First-principles data

Crystal; Space group; System; Theory; Remark; Result
Ba3La2UN6; #12; -; DFT-r2SCAN; -; "computed lowest direct bandgap 0.44 eV; computed SOC-corrected band gap 0.32 eV"
KPbSb; P4/nmm; -; DFT-PBEsol; -; "mass density 5.386 g/cm³; mean nearest-neighbour distance 3.304 angstrom; a 5.314 angstrom; unit-cell parameter c 8.037 angstrom; mean Pb-site bond distance (CN = 4) 3.182 angstrom"
CuZnGaSe3; #8; Vac_Ga, growth conditions giving the lowest defect formation energy; r²SCAN with HSE06 band edges; further charges may be stable; ΔHf (EF = E_VBM + Eg/2) 1.10 eV
SrMg3Pt2; #12; -; DFT-r2SCAN; -; E_form -0.7 eV/atom
Y2In2SeS3; #156; -; r²SCAN and r²SCAN+rVV10; -; total (electronic + ionic) dielectric constant 34
perovskite NdMnO3; -; -; r²SCAN+U; -; "√⟨u²⟩ per Cartesian component for Nd at 0 K 0.032 angstrom; √⟨u²⟩ per Cartesian component for Mn at 0 K 0.037 angstrom; √⟨u²⟩ per Cartesian component for O at 0 K 0.056 angstrom"
Fe2RhAu; #123; -; DFT-r2SCAN; -; DOS at EF with SOC 0.61 per eV per atom
AgCd2AlS4; #121; absolute temperature 300 K; DFT-r2SCAN; -; "κ_lat 2.2 W/m·K; lattice contribution to thermal conductivity in the isotopically pure limit 2.2 W/m·K; lattice thermal conductivity at a grain size of 100 nm 1.2 W/m·K; lattice thermal diffusivity (D_lat) 1.4 mm²/s; constant-volume heat capacity 1.61 MJ/(m³ K); mode-heat-capacity-weighted average anharmonic linewidth as a percentage of frequency 2.5"